DFT results

Compound; Symmetry; Theory; Absorption of a small sphere in water (400 to 700 nm) [μm²/μm³]; Absorption of a small sphere in water (700 to 1350 nm) [μm²/μm³]
tetragonal Ca₂RuRhSi₂ (calcium ruthenium rhodium silicide); No. 115; DFT-r2SCAN; 21; 5.4
tetragonal YNiGa₅ intermetallic; No. 123; DFT-r2SCAN; 11; 4.8
trigonal La₂ON; No. 164; DFT-r2SCAN; 7.9; 13
rhombohedral Ca₂Y₂Rh₃ intermetallic; No. 166; DFT-r2SCAN; 27; 5.4